DFT results

[r2SCAN] TlLuYF7 (Cmcm): unit cell volume (Z = 4) = 670.8 Å³
[rev-vdW-DF2] K2PtF6 (potassium hexafluoroplatinate(IV)) (#164): volume of the conventional unit cell = 134.8 Å³, number of formula units Z = 1
[r2SCANh] Ag24AsP7Se32 (#8): cell volume V = 3146 Å³, number of formula units Z = 2
[rev-vdW-DF2] Sn2SSeTe2 (#156): cell volume = 167.4 Å³, number of formula units Z = 1